DFT results

KBa4U3O12 [Im-3m] / r²SCAN+U / E above hull: 28 meV per atom / mass density: 7.04 g/cm3